Simulation summary

Hf-Pt-Zn compound Hf2Pt3Zn2 (No. 12) by r2SCAN → field gradient Vzz (Hf) 22.3 ×10²¹ V/m², field gradient's asymmetry (Hf) 0.11, quadrupole coupling size (Hf) 1816 MHz, highest NQR line (Hf) 389 MHz, field gradient Vzz (Zn) -5.87 ×10²¹ V/m², field gradient's asymmetry (Zn) 0.10
lithium yttrium tungsten oxide (LiYW2O8) (No. 13) by r2SCAN → field gradient Vzz (Li) 0.114 ×10²¹ V/m², field gradient's asymmetry (Li) 0.80, quadrupole coupling size (Li) 0.110 MHz, highest NQR line (Li) 0.060 MHz, field gradient Vzz (Y) 6.48 ×10²¹ V/m², field gradient's asymmetry (Y) 0.80
Fe-Ni-Cu compound FeNi3Cu4 (No. 12) by r2SCAN → field gradient Vzz (Fe) 3.91 ×10²¹ V/m², field gradient's asymmetry (Fe) 0.95
silver copper titanium sulfide (AgCuTiS3) (No. 11) by r2SCAN → field gradient Vzz (Ag) 4.52 ×10²¹ V/m², field gradient's asymmetry (Ag) 0.60, field gradient Vzz (Cu) -1.34 ×10²¹ V/m², field gradient's asymmetry (Cu) 0.15, quadrupole coupling size (Cu) 7.14 MHz, highest NQR line (Cu) 3.58 MHz
Co-Pt-Sn compound CoPtSn4 (No. 123) by r2SCAN → field gradient Vzz (Co) -0.80 ×10²¹ V/m², field gradient's asymmetry (Co) 0.00, quadrupole coupling size (Co) 8.13 MHz, highest NQR line (Co) 1.74 MHz, field gradient Vzz (Sn) -6.43 ×10²¹ V/m², field gradient's asymmetry (Sn) 0.92
zinc iron vanadium oxide (Zn2Fe3VO8) (No. 12) by r2SCAN+U → field gradient Vzz (Zn) -0.73 ×10²¹ V/m², field gradient's asymmetry (Zn) 0.02, quadrupole coupling size (Zn) 2.14 MHz, highest NQR line (Zn) 0.643 MHz, field gradient Vzz (V) -7.83 ×10²¹ V/m², field gradient's asymmetry (V) 0.18
Y-Sc-Ir-Ga compound YScIr2Ga4 (No. 38) by r2SCAN → field gradient Vzz (Y) -8.30 ×10²¹ V/m², field gradient's asymmetry (Y) 0.74, field gradient Vzz (Sc) -3.81 ×10²¹ V/m², field gradient's asymmetry (Sc) 0.73, quadrupole coupling size (Sc) 20.3 MHz, highest NQR line (Sc) 4.10 MHz
sodium calcium iron fluoride (NaCaFeF6) (No. 150) by r2SCAN+U → field gradient Vzz (Na) -0.44 ×10²¹ V/m², field gradient's asymmetry (Na) 0.70, quadrupole coupling size (Na) 1.11 MHz, highest NQR line (Na) 0.601 MHz, field gradient Vzz (Ca) -0.81 ×10²¹ V/m², field gradient's asymmetry (Ca) 0.52
Ag(O2)F2 (No. 12) by r2SCAN+rVV10 → field gradient Vzz (F) 11.1 ×10²¹ V/m², field gradient's asymmetry (F) 0.83
Ca-Ag-Zn-Al compound Ca2AgZn4Al3 (No. 115) by r2SCAN → field gradient Vzz (Ca) 1.07 ×10²¹ V/m², field gradient's asymmetry (Ca) 0.25, quadrupole coupling size (Ca) 1.06 MHz, highest NQR line (Ca) 0.225 MHz, field gradient Vzz (Ag) 0.75 ×10²¹ V/m², field gradient's asymmetry (Ag) 0.00
Lu2CBr2 (No. 166) by r2SCAN+rVV10 → field gradient Vzz (Br) 5.55 ×10²¹ V/m², field gradient's asymmetry (Br) 0.00, quadrupole coupling size (Br) 41.4 MHz, highest NQR line (Br) 20.7 MHz
Ni-Cu-Zn compound Ni2Cu2Zn (No. 12) by r2SCAN → field gradient Vzz (Ni) -1.41 ×10²¹ V/m², field gradient's asymmetry (Ni) 0.86, quadrupole coupling size (Ni) 5.52 MHz, highest NQR line (Ni) 3.08 MHz, field gradient Vzz (Cu) 0.94 ×10²¹ V/m², field gradient's asymmetry (Cu) 0.84
cesium sodium tin bromide (CsNaSnBr6) (No. 149) by r2SCAN+rVV10 → field gradient Vzz (Cs) -4.97 ×10²¹ V/m², field gradient's asymmetry (Cs) 0.00, quadrupole coupling size (Cs) 0.412 MHz, highest NQR line (Cs) 0.088 MHz, field gradient Vzz (Na) 0.26 ×10²¹ V/m², field gradient's asymmetry (Na) 0.00
Sr6ScCr(BO3)6 (No. 148) by r2SCAN+U → field gradient Vzz (B) 2.70 ×10²¹ V/m², field gradient's asymmetry (B) 0.18, quadrupole coupling size (B) 2.65 MHz, highest NQR line (B) 1.33 MHz
Ba2Sr2Sb2S (No. 139) by r2SCAN+rVV10 → field gradient Vzz (Ba) -10.5 ×10²¹ V/m², field gradient's asymmetry (Ba) 0.00, quadrupole coupling size (Ba) 59.7 MHz, highest NQR line (Ba) 29.8 MHz, field gradient Vzz (Sr) -11.6 ×10²¹ V/m², field gradient's asymmetry (Sr) 0.16
TaSeBr (No. 12) by r2SCAN+rVV10 → field gradient Vzz (Br) 11.0 ×10²¹ V/m², field gradient's asymmetry (Br) 0.54, quadrupole coupling size (Br) 81.8 MHz, highest NQR line (Br) 42.9 MHz
rubidium sodium nickel arsenide (RbNaNiAs2) (No. 63) by r2SCAN → field gradient Vzz (As) 18.4 ×10²¹ V/m², field gradient's asymmetry (As) 0.15, quadrupole coupling size (As) 138 MHz, highest NQR line (As) 69.5 MHz
Rb2CaBrCl3 (No. 71) by r2SCAN+rVV10 → field gradient Vzz (Rb) -2.67 ×10²¹ V/m², field gradient's asymmetry (Rb) 0.18, quadrupole coupling size (Rb) 8.63 MHz, highest NQR line (Rb) 4.34 MHz, field gradient Vzz (Ca) 1.18 ×10²¹ V/m², field gradient's asymmetry (Ca) 0.65
cesium zinc bromide (Cs3ZnBr5) (No. 140) by r2SCAN+rVV10 → field gradient Vzz (Zn) -0.33 ×10²¹ V/m², field gradient's asymmetry (Zn) 0.00, quadrupole coupling size (Zn) 0.987 MHz, highest NQR line (Zn) 0.296 MHz
HfCuAl (P-6m2) by r2SCAN → field gradient Vzz (Cu) 3.85 ×10²¹ V/m², field gradient's asymmetry (Cu) 0.00, quadrupole coupling size (Cu) 20.5 MHz, highest NQR line (Cu) 10.2 MHz, field gradient Vzz (Al) 2.45 ×10²¹ V/m², field gradient's asymmetry (Al) 0.00
Pd6GaSn (P4/mmm) by r2SCAN → field gradient Vzz (Ga) 0.00 ×10²¹ V/m², field gradient Vzz (Sn) 0.55 ×10²¹ V/m², field gradient's asymmetry (Sn) 0.00
Sr-Sc-Zn compound SrScZn2 (No. 123) by r2SCAN → field gradient Vzz (Sr) -5.73 ×10²¹ V/m², field gradient's asymmetry (Sr) 0.00, quadrupole coupling size (Sr) 42.3 MHz, highest NQR line (Sr) 7.04 MHz, field gradient Vzz (Sc) 3.17 ×10²¹ V/m², field gradient's asymmetry (Sc) 0.00
La3Ag4Sn2 (C2/m) by r2SCAN → field gradient Vzz (Sn) 1.33 ×10²¹ V/m², field gradient's asymmetry (Sn) 0.61
Ca-Zn compound CaZn2 (No. 227) by r2SCAN → field gradient Vzz (Ca) 0.00 ×10²¹ V/m², field gradient Vzz (Zn) 0.68 ×10²¹ V/m², field gradient's asymmetry (Zn) 0.00, quadrupole coupling size (Zn) 2.01 MHz, highest NQR line (Zn) 0.604 MHz